Simulation summary

Compound & Space group & Theory & Result \\
\hline
In$_3$BiTe$_4$ & I4/mmm, tetragonal & GGA-PBEsol & cell volume V (16 atoms) 488.8 Å³; volume per atom 30.55 Å³ \\
Ni2Be2P & P3m1 & r²SCAN & cell volume 51.25 Å³; number of atoms in the cell 5 \\
V2WMo & Fm-3m & HSE & unit-cell volume 226.8 Å³; number of formula units Z 4 \\
alpha-tantalum hemicarbide & P$\bar{3}$m1, trigonal & GGA-PBEsol & cell volume V (3 atoms) 40.83 Å³ \\